{"compound": "Sc6InAs2Se3", "space_group": "C2/m, monoclinic", "method": "r²SCAN", "volume-normalised absorption cross-section of a small spherical particle in water over 400–700 nm [μm²/μm³]": 19, "volume-normalised absorption cross-section of a small spherical particle in water over 700–1350 nm [μm²/μm³]": 9.2}
{"compound": "a-Ta2O5-Ga2O3 (molar ratio 94:6)", "method": "r2SCAN+rVV10", "remark": "a learned potential made the glass", "optical relative permittivity ε_opt": 4.07, "total static dielectric constant": 18.0}
{"compound": "P4/mbm Mo3B2(100) on Pm-3m TlBr(110)", "method": "r2SCAN+rVV10", "shortest film–substrate distance [Å]": 2.54, "interface dipole barrier [eV]": -0.102}
{"compound": "BaCuSF", "space_group": "P4/nmm", "system": "Ba on Cu's site, in the growth that favours it most", "method": "r2SCAN with HSE06 band edges", "E_form at the VBM (q = +1) [eV]": 3.25, "E_form at the VBM (q = -1) [eV]": 7.92, "E_form at the VBM (q = -2) [eV]": 10.72, "E_form at the VBM (q = -3) [eV]": 13.50}
{"compound": "amorphous Hf54Si24La11Ti11 oxide", "method": "r2SCAN+rVV10", "remark": "a learned potential made the glass", "isochoric specific heat capacity from harmonic phonons at 500 K [J/(g K)]": 0.412, "isochoric specific heat capacity from harmonic phonons at 600 K [J/(g K)]": 0.429}
{"compound": "(100)-oriented AgHg2AlS4 surface", "space_group": "I-42m, tetragonal", "system": "14.4 Å film", "method": "HSE", "surface electron affinity χ [eV]": 4.97}
{"compound": "Li3Cd2SbO6", "space_group": "C2/m, monoclinic", "method": "r²SCAN", "density ρ [g/cm³]": 5.73, "energy relative to competing phases [meV per atom]": 26, "E_coh [eV per atom]": 3.95}
{"compound": "BaS2", "space_group": "C2/c", "system": "Cl on S's site", "method": "r2SCAN+rVV10 with HSE06 band edges", "ZPL position for hole capture by a center of charge 0 [eV]": 1.43, "Franck-Condon shift dFC for capture of a hole by a center of charge 0 [eV]": 1.12, "average phonon energy ⟨ħω⟩ for hole trapping at a defect of charge 0 [meV]": 11, "S (Huang–Rhys, lower bound) for h⁺ capture at q = 0": 98.8, "classical hole capture barrier from the configuration coordinate diagram (initial charge 0) [eV]": 0.02}
{"compound": "KFeAs2O7", "space_group": "P-1, triclinic", "method": "r2SCAN+U", "ratio of bulk modulus to shear modulus": 1.42, "longitudinal wave velocity [km/s]": 4.70, "S-wave velocity VS [km/s]": 2.84, "average speed of sound [km/s]": 3.13, "θ_Debye [K]": 385, "κ_min [W/(m K)]": 0.98}
{"compound": "orthorhombic silver gallium sulfide", "system": "europium dopant on a silver site (EuAg), in the growth that favours it most", "method": "r2SCAN with HSE06 band edges", "remark": "further charges may be stable", "E_form at the VBM (q = +2) [eV]": 0.02, "E_form at the VBM (q = +1) [eV]": -0.09}
{"compound": "ThP(100) [Fm-3m]/ScAuSn(100) [F-43m] interface", "method": "r2SCAN+rVV10", "shortest film–substrate distance [Å]": 2.47, "interface dipole barrier [eV]": -1.25}
{"compound": "platinum disulfide", "space_group": "Pnnm, orthorhombic", "method": "HSE", "theoretical energy band gap [eV]": 0.00, "experimental value": "PtS2 (P-3m1): band gap = 0.95 eV (layer-type structure)"}